Computed values

Formula & Space group & System & Theory & Paramagnetic DMFT band gap [eV] & DMFT mass enhancement & Electronic specific heat coefficient γ per formula unit from dynamical mean-field theory [mJ/(mol K²)] & Maximum persistent local magnetic moment along one axis in the paramagnetic state (DMFT) [μB] & Maximum DMFT instantaneous local moment √⟨m_z²⟩ [μB] \\
\hline
V$_{15}$WFe$_{32}$Al$_{16}$ & Im$\bar{3}$m & double counting: fixed, bands: r2scan, kelvin: 600 & r2SCAN+DMFT at 600 K with a fixed double counting, paramagnetic & 0.0 & 1.17 & 23.8 & 0.08 & 1.59 \\